When La5YIn3 in P63/mcm is calculated with r2SCAN, the site moments (In) is -0.05 μB. We ran r2SCAN on Pd12Pt3Cu in P4/mmm and found that its site moments (Cu) is 0.05 μB. When Y3MnNi8 in No. 160 is calculated with r2SCAN, the site moments (Mn) is 4.11 μB. We ran r2SCAN on BaSrRh2Sn2 in P4mm and found that its site moments (Rh) is 0.16 μB.